{"formula": "Tl3Ce2NpSe6", "sg": "C2/m", "xc": "r²SCAN+rVV10 shifted to the HSE06 gap", "refractive index at 589 nm (perpendicular to the ab plane)": 2.62, "refractive index at 589 nm (along a)": 2.72, "refractive index at 589 nm (along b)": 2.72}
{"formula": "SrAl₃", "sg": "R3̄m", "xc": "r²SCAN", "density [g/cm³]": 3.19, "energy above competing phases [meV/atom]": 42, "cohesive energy [eV/atom]": 3.38, "states at Fermi level [per eV per atom]": 0.43}
{"formula": "scheelite zirconium orthogermanate", "xc": "r²SCAN", "electron Frohlich coupling": 2.57, "electron polaron binding [meV]": 200, "electron polaron mass [m_e]": 2.3, "hole Frohlich coupling": 4.28, "hole polaron binding [meV]": 343, "mean longitudinal polar phonon [meV]": 75}
{"formula": "RuIr₂Si₂", "sg": "P3̄m1", "xc": "OFR2", "density of states within about 0.2 eV of the Fermi level [states/eV per atom]": 0.542}
{"formula": "Y₈C₄O₃", "sg": "C2/m", "xc": "r²SCAN", "electrons per atom (filled shells, Y 4d)": 1.7, "band centre from the Fermi level (filled shells, Y 4d) [eV]": -2.64, "electrons per atom (filled shells, C 2p)": 3.3, "band centre from the Fermi level (filled shells, C 2p) [eV]": -1.58, "electrons per atom (filled shells, O 2p)": 4.9, "band centre from the Fermi level (filled shells, O 2p) [eV]": -5.00}
{"formula": "Y2TeO6", "sg": "P212121", "xc": "r²SCAN", "refractive indices for light polarised (along a)": 1.936, "refractive indices for light polarised (along b)": 1.923, "refractive indices for light polarised (along c)": 1.936}
{"formula": "2H delafossite copper(I) chromite", "case": "+0.75% biaxial strain in the (0001) plane", "xc": "MACE-MPA-0 (machine-learned potential)", "energy relative to the unstrained cell [meV/atom]": 0.918, "mean in-plane stress, positive in tension [GPa]": 1.692}
{"formula": "sodium aluminum dioxide (NaAlO₂)", "sg": "Pna2₁", "case": "at 600 K", "xc": "r²SCAN", "median free path (heat carriers) [nm]": 24, "median speed (heat carriers) [km/s]": 4.0, "median lifetime (heat carriers) [ps]": 4.6}
{"formula": "L12 Cu₃Au", "case": "tin dissolved at low concentration", "xc": "r²SCAN", "remark": "it replaces Au; with a chemical potential of -0.17 eV for the replaced atom", "heat of solution from its element [eV]": 0.47}
{"formula": "La3SbO3", "sg": "C2/m", "case": "electrons", "xc": "r²SCAN + SOC", "remark": "The undoped crystal's own electrons and holes change the coefficient by 10 μV/K or more up to 10¹⁹ per cm³ at 900 K, and the second set's often at heavier doping and lower temperature too. Those values, of which some even have their sign reversed, hang on the gap, and on giving electrons and holes the same relaxation time. r2SCAN usually makes a gap too narrow. HSE06 gives these bands a gap of 1.26 eV", "Seebeck coefficient at 600 K (doping 1e+18 per cm³) [μV/K]": -699, "Seebeck coefficient at 600 K (doping 1e+19 per cm³) [μV/K]": -504, "Seebeck coefficient at 600 K (doping 1e+20 per cm³) [μV/K]": -309, "Seebeck coefficient at 600 K (doping 1e+21 per cm³) [μV/K]": -135}
{"formula": "Tl₂MnGeTe₄", "sg": "I4̄2m", "xc": "HSE", "calculated band gap [eV]": 0.76}
{"formula": "YbIn3", "sg": "Pm-3m", "xc": "revTPSS", "longitudinal speed of sound [km/s]": 3.43, "transverse speed of sound [km/s]": 2.03, "Debye temperature [K]": 234}
{"formula": "Ba₂SrAu₆", "sg": "P6/mmm", "xc": "r²SCAN", "remark": "metallic, and in good metals electrons carry most of the heat", "bulk over shear modulus": 2.98, "longitudinal sound speed [km/s]": 2.71, "transverse sound speed [km/s]": 1.31, "mean sound speed [km/s]": 1.47, "Debye temperature [K]": 145, "minimum lattice thermal conductivity [W/(m K)]": 0.33}
{"formula": "CaAl₂B₂O₇", "sg": "R32", "case": "at 4 GPa", "xc": "r²SCAN", "lattice constant a [Å]": 4.751, "lattice constant c [Å]": 23.28, "density [g/cm³]": 2.492, "mean distance to the nearest neighbour [Å]": 1.521, "shortest distance from Ca to its first shell of neighbours [Å]": 2.342, "longest distance from Ca to its first shell of neighbours [Å]": 2.342}
{"formula": "Na3Mn2PuO6", "sg": "C2/m", "xc": "r²SCAN+U", "distance to the next valence band of its spin [eV]": 0.00}
{"formula": "Sr3Co2O4Cl2", "sg": "I4/mmm", "xc": "r²SCAN+U", "remark": "without LO-TO splitting", "top optical phonon [cm-1]": 506}